First-principles data

Crystal	Symmetry	Theory	Energy above hull (E_hull) [meV/atom]	Cohesive energy (E_coh) [eV/atom]	DOS(E_F) [per eV per atom]	Unenhanced Sommerfeld coefficient γ [mJ/(mol K²)]	ρ [g/cm3]
Ag₄Cu₃F₁₀	I4/mmm, #139	r2SCAN	49	3.36	0.15	5.9	6.21